Calculated properties

| compound | space group | theory | result |
|---|---|---|---|
| Mg₃N₂ (magnesium nitride) | P3̄m1 | HSE06 hybrid DFT | cell volume V 56.91 Å³; number of formula units Z 1 |
| Pd | - | PW91 | unit cell volume 61.46 Å³; number of atoms in the cell 4 |